Calculated properties

Formula	Space group	Theory	Result
CaF2	Fm-3m	PBEsol, at 300 K with vibrations, on the crystal relaxed again in that	volume of the unit cell 163.0 Å³; number of formula units Z 4
Ca3La3CdPb	R-3m	DFT (PBEsol)	conventional cell volume (hexagonal axes, 24 atoms) 750.3 Å³
N5Nb2Ru2Ta	P3m1	BEEF-vdW	unit cell volume (10 atoms) 108.7 Å³
AgAlF6	R-3	DFT (PBEsol)	unit cell volume (hexagonal axes, Z = 3) 286.7 Å³
A15 Cr3Si	-	hybrid DFT (HSE06)	cell volume V (Z = 2) 88.05 Å³
MgScSi6	P4/mmm	DFT (r2SCAN)	cell volume (Z = 1) 124.4 Å³
Pd3In2Sn3	R-3m	DFT (PBEsol)	volume of the conventional unit cell (hexagonal axes, 24 atoms) 477.7 Å³
MgZn4S5	P3m1	hybrid DFT (HSE06)	unit cell volume 410.4 Å³; number of atoms in the cell 20
Zr2N2O	Pnma	MACE-MPA-0 (machine-learned potential)	unit cell volume (Z = 4) 232.1 Å³; volume per atom 11.60 Å³
HgP2Th2	P4/nmm	DFT (r2SCAN)	unit cell volume (Z = 2) 249.9 Å³
CaN2Zn2	P-3m1	DFT (PBEsol)	volume of the conventional unit cell (5 atoms) 60.27 Å³
Ba2O8Os3	C2/m	PET-OMat-S (machine-learned potential)	conventional cell volume 406.8 Å³; number of atoms in the cell 26
N5Sc3W	R-3m	DFT (r2SCAN)	unit cell volume (hexagonal axes, Z = 24) 2598 Å³
Ca3CoMnO6	R-3c	DFT (PBEsol)	cell volume V (hexagonal axes) 740.5 Å³; number of atoms in the cell 66
AgCY2	R-3m	AM05	unit-cell volume (hexagonal axes) 245.1 Å³; number of atoms in the cell 12
CoMo2	I4/mcm	EAM (force field)	cell volume V 171.8 Å³; number of atoms in the cell 12; volume per atom 14.32 Å³
Ag3Au2K	P6/mmm	DFT (r2SCAN)	unit-cell volume (Z = 1) 130.3 Å³
Hf3Si	Pmmn	DFT (r2SCAN)	cell volume (Z = 2) 153.4 Å³; volume per atom 19.17 Å³
Br4Rb2Zn	I4/mmm	DFT (LDA)	unit cell volume (14 atoms) 425.7 Å³
Ca3MgTe4	Cmmm	DFT (r2SCAN)	cell volume V (Z = 2) 495.4 Å³
SrTe6Zn5	C2/m	DFT (r2SCAN)	cell volume V (Z = 2) 658.9 Å³
ZrSiC2	P63mc	optB88-vdW	cell volume 107.6 Å³; number of formula units Z 2
Ba4P2Pd	I-42d	r2SCAN+rVV10	unit-cell volume (28 atoms) 915.6 Å³
AsNb	P4_2mc	DFT (PBEsol)	unit cell volume (8 atoms) 137.2 Å³; volume per atom 17.15 Å³
SiTeY2	R-3m	HSE06+D3	cell volume (hexagonal axes, Z = 3) 311.6 Å³
SrZn5	P6/mmm	DFT (r2SCAN)	conventional cell volume (6 atoms) 109.4 Å³
AlFrTe2	P6_3/mmc	DFT (r2SCAN)	cell volume (8 atoms) 277.1 Å³; volume per atom 34.64 Å³
Ga2Te5	I4/m	SCAN+rVV10	unit cell volume 438.0 Å³; number of atoms in the cell 14; volume per atom 31.29 Å³
C8H6Cl2N2	Pca21	r2SCAN+D3(BJ)	volume of the unit cell 794.8 Å³; number of atoms in the cell 72
AlGa3NbZr	R3m	DFT (r2SCAN)	conventional cell volume (hexagonal axes) 291.5 Å³; number of formula units Z 3; volume per atom 16.19 Å³
GeHfO8SiSn	Imm2	DFT (r2SCAN)	unit cell volume (Z = 2) 249.7 Å³
Zr5Al4	P63/mcm	PET-OMat-S (machine-learned potential)	unit cell volume (Z = 2) 359.5 Å³; volume per atom 19.97 Å³